Calculated properties

1. LiLaAg2 (space group P4/mmm): rSCAN conventional cell volume 93.40 Å³, number of atoms in the cell 4
2. Pt3Rh (space group P63/mmc): r2SCAN+SOC unit-cell volume 120.0 Å³, number of atoms in the cell 8
3. monoclinic Co2 Cu1 O4 Pt1 (space group No. 10): DFT (PBEsol) cell volume V 78.94 Å³, number of atoms in the cell 8
4. cubic tin(IV) iodide (space group No. 215): HSE06+D3 cell volume 268.5 Å³, number of atoms in the cell 5
5. FeNiB2 (space group Amm2): PET-OMat-S (machine-learned potential) cell volume V 63.62 Å³, number of atoms in the cell 8
6. hexagonal P4 Ru6 Zn1 (space group No. 187): r2SCAN meta-GGA unit cell volume (11 atoms) 147.8 Å³
7. tetragonal O10 Sn3 Ti2 (space group No. 136): rigid-ion Morse (force field) cell volume (Z = 2) 340.3 Å³
8. rhombohedral C2 Hf1 Nb1 (space group No. 166): PET-OMAD-S (machine-learned potential) cell volume (hexagonal axes, 12 atoms) 138.7 Å³, volume per atom 11.56 Å³